Computed values

Formula  Symmetry  Theory  Energy spacing of the two uppermost valence bands [eV]
SrCaIn4O8  R3m  DFT-r2SCAN  0.00
Ag3(SO4)Cl  P-43m  DFT-r2SCAN  0.00
trigonal Cs3Rb3Bi2  P3m1  r²SCAN+rVV10  0.04
C15H10BF2NO  P-1  r²SCAN+rVV10  0.20
tetragonal Cs3PaCl8  I-42m  r²SCAN+rVV10  0.00
trigonal TbTmCF2  P3m1  DFT-r2SCAN  0.00
KTlHgSe2  Pccm  r²SCAN+rVV10  0.37
orthorhombic Rb7Au5O2  Immm  DFT-r2SCAN  0.07
rhombohedral SrGa2P2  R-3m  DFT-r2SCAN  1.55
La2CdO2S2  P42/nmc  DFT-r2SCAN  0.00
monoclinic Te2BrCl  C2/m  r²SCAN+rVV10  0.46
tetragonal La5GaTe8  I-4  r²SCAN+rVV10  0.39
trigonal Sr2MgS3  P-3m1  DFT-r2SCAN  0.11
monoclinic AuSnAsTe3  P21/m  r²SCAN+rVV10  0.13
TcSeS  F-43m  DFT-r2SCAN  0.00
K2TeBr2Cl4  I4/m  r²SCAN+rVV10  1.20
monoclinic PtGa2Cl8  C2/m  r²SCAN+rVV10  0.00
monoclinic SrAlVO5  C2/c  DFT-r2SCAN  0.00
Cs2ZnPb  Cmcm  DFT-r2SCAN  0.36
hexagonal InTe  P63/mmc  r²SCAN+rVV10  0.87
CdSnGe2Cl8  P-1  r²SCAN+rVV10  0.63
monoclinic GaCl3  C2/m  r²SCAN+rVV10  0.00
monoclinic C2H6SeSCl2  P21  r²SCAN+rVV10  0.00
KIO2F2  Pca21  DFT-r2SCAN  0.00